Calculated properties

Task: estimate the derived from AMSET without the carriers' screening of phonons (r2SCAN's bands fitted to HSE06's, with spin-orbit coupling), and from the phonons' Boltzmann equation (r2SCAN) result for Mg2ZnO3 in No. 164.
Answer: peak figure of merit with electrons at 900 K for the lattice scaled from 300 K 0.0435